Calculated properties

Ca2 H3 O6 Ta1 in P6<sub>3</sub>cm by a learned potential, harmonic, at constant volume, on a structure that the potential relaxed and DFT didn't → harmonic heat capacity at 298 K by a learned potential 188 J/(mol K)
Ga2 Sc1 Zr2 in P4/mbm by a learned potential, harmonic, at constant volume, on a structure that the potential relaxed and DFT didn't → harmonic heat capacity at 298 K by a learned potential 118.0 J/(mol K)
Be4 S5 Zn1 in Imm2 by a learned potential, harmonic, at constant volume, on a structure that the potential relaxed and DFT didn't → harmonic heat capacity at 298 K by a learned potential 188 J/(mol K)
Ba3 Ge20 In3 in Pm-3n, element: Ba by a learned potential, harmonic, at constant volume, on a structure that the potential relaxed and DFT didn't → harmonic heat capacity at 298 K by a learned potential 616 J/(mol K)
Zr6OsPb2 in P-62m, element: Os by a learned potential, harmonic, at constant volume, on a structure that the potential relaxed and DFT didn't → harmonic heat capacity at 298 K by a learned potential 216.9 J/(mol K)
Ga2 Mo1 Ti1 Zr2 in Immm by a learned potential, harmonic, at constant volume, on a structure that the potential relaxed and DFT didn't → harmonic heat capacity at 298 K by a learned potential 139.8 J/(mol K)
Hf4ZrH5 in I-4m2, element: H by a learned potential, harmonic, at constant volume, on a structure that the potential relaxed and DFT didn't → harmonic heat capacity at 298 K by a learned potential 131 J/(mol K)
Be1 Li1 Sb1 in P6<sub>3</sub>mc by a learned potential, harmonic, at constant volume, on a structure that the potential relaxed and DFT didn't → harmonic heat capacity at 298 K by a learned potential 63.3 J/(mol K)